DFT results

Within r2SCAN+rVV10, SnO(001) with a TaAs(001) overlayer is found to have an interface dipole (ID) of 0.10 eV.